Calculated properties

Crystal	Space group	Theory	Remark	Result
Cu₂RuO₃	Pnna, #52	DFT (r2SCAN)	-	net spin moment 0.00 μB/atom
V₈GaC₄	C2/m, #12	DFT (r2SCAN)	-	CIELAB lightness L* 78; a* 1; CIELAB b* (+ yellow, − blue) 0.00; metric chroma C*_ab 1
MoNi₄	I4/m, #87	rMS-RPBEl	-	DOS within ~0.2 eV of E_F 1.027 states/eV per atom
KPb₂ScCl₈	P2/m, #10	r2SCAN+rVV10	-	E_form -1.90 eV/atom
TiV₃Cr₈	P4̄m2, #115	DFT (LDA)	doubtful: it includes the strain energy of another functional's geometry	E_form 0.02 eV/atom
MgNpRuO₆	Cmm2, #35	DFT (r2SCAN)	the magnetic order is undecided	net spin moment 0.00 μB/atom
Ca5Ga6O14	Cmc21	DFT (r2SCAN)	-	static dielectric constant 10.5
amorphous germanium-arsenic-tellurium (25 at.% Ge, 15 at.% As and 60 at.% Te)	-	r2SCAN+rVV10	a learned potential made the glass; its conductivities tend to be high	300 K min. thermal conductivity (Cahill-Pohl) 0.25 W/m-K; Cahill-Pohl minimum thermal conductivity at high temperature 0.26 W/m-K; longitudinal sound speed c_L 2.28 km s⁻¹; transverse speed of sound 1.23 km s⁻¹